r2SCAN+rVV10 shifted to the HSE06 gap predicts that BiNa3 (Fm-3m) has a RI (long-wavelength limit) of 3.55, an optical permittivity ε_opt of 12.6, a 589 nm refractive index of 4.48, a photon energy hν at the 1 per micron onset of direct absorption of 0.37 eV, a calculated absorption onset energy minus bandgap of 0.19 eV and a photon energy hν at the 10 per micron onset of direct absorption of 1.82 eV.

r2SCAN+rVV10 shifted to the HSE06 gap gives N2H3I3 (P2_1/m) a RI (long-wavelength limit) of 2.43, an optical permittivity ε_opt of 5.89, a 589 nm refractive index of 2.84, a static electronic birefringence of 0.233, a birefringence value (Δn) at λ = 589 nm of 0.445 and a photon energy hν at the 1 per micron onset of direct absorption of 1.74 eV.

r2SCAN shifted to the HSE06 gap predicts that CaSn(PO4)2 (P-3) has a RI (long-wavelength limit) of 1.69, an optical permittivity ε_opt of 2.86, a 589 nm refractive index of 1.71, a static electronic birefringence of 0.047, a birefringence value (Δn) at λ = 589 nm of 0.051 and a constringence of 62.

r2SCAN+rVV10 shifted to the HSE06 gap predicts that Ga2BaSb2 (Pnma) has a RI (long-wavelength limit) of 4.19, an optical permittivity ε_opt of 17.6, a 589 nm refractive index of 4.87, a static electronic birefringence of 0.204, a birefringence value (Δn) at λ = 589 nm of 0.445 and a photon energy hν at the 1 per micron onset of direct absorption of 0.52 eV.

r2SCAN+rVV10 shifted to the HSE06 gap gives CsAgScCl5 (C2/c) a RI (long-wavelength limit) of 1.79, an optical permittivity ε_opt of 3.19, a 589 nm refractive index of 1.82, a static electronic birefringence of 0.054, a birefringence value (Δn) at λ = 589 nm of 0.062 and a constringence of 28.

r2SCAN+rVV10 shifted to the HSE06 gap predicts that C14H14N4O4Zn (Cc) has a RI (long-wavelength limit) of 1.71, an optical permittivity ε_opt of 2.91, a 589 nm refractive index of 1.75, a static electronic birefringence of 0.107, a birefringence value (Δn) at λ = 589 nm of 0.121 and a constringence of 24.

r2SCAN+rVV10 shifted to the HSE06 gap gives C4H12N10O8 (P-1) a RI (long-wavelength limit) of 1.88, an optical permittivity ε_opt of 3.55, a 589 nm refractive index of 2.12, a static electronic birefringence of 0.759, a birefringence value (Δn) at λ = 589 nm of 1.247 and a photon energy hν at the 1 per micron onset of direct absorption of 2.72 eV.

r2SCAN shifted to the HSE06 gap predicts that BiBaBS4 (P2_1/m) has a RI (long-wavelength limit) of 2.70, an optical permittivity ε_opt of 7.27, a 589 nm refractive index of 2.96, a static electronic birefringence of 0.062, a birefringence value (Δn) at λ = 589 nm of 0.127 and a photon energy hν at the 1 per micron onset of direct absorption of 2.71 eV.

r2SCAN+rVV10 shifted to the HSE06 gap predicts that InYTe2 (Pmmn) has a RI (long-wavelength limit) of 3.39, an optical permittivity ε_opt of 11.5, a 589 nm refractive index of 4.62, a static electronic birefringence of 0.276, a birefringence value (Δn) at λ = 589 nm of 0.725 and a photon energy hν at the 1 per micron onset of direct absorption of 1.29 eV.

r2SCAN shifted to the HSE06 gap gives AlCd2NaO4 (I-42m) a RI (long-wavelength limit) of 1.82, an optical permittivity ε_opt of 3.31, a 589 nm refractive index of 1.88, a static electronic birefringence of 0.003, a birefringence value (Δn) at λ = 589 nm of 0.006 and a constringence of 15.

r2SCAN+U shifted to the HSE06 gap gives VOF (C2) a RI (long-wavelength limit) of 2.08, an optical permittivity ε_opt of 4.33, a 589 nm refractive index of 2.33, a static electronic birefringence of 0.054, a birefringence value (Δn) at λ = 589 nm of 0.098 and a photon energy hν at the 1 per micron onset of direct absorption of 2.23 eV.

r2SCAN+U+rVV10 shifted to the HSE06 gap gives WNa2CsBr8 (P-1) a RI (long-wavelength limit) of 2.11, an optical permittivity ε_opt of 4.43, a 589 nm refractive index of 1.87, a static electronic birefringence of 0.397, a birefringence value (Δn) at λ = 589 nm of 0.875 and a photon energy hν at the 1 per micron onset of direct absorption of 1.36 eV.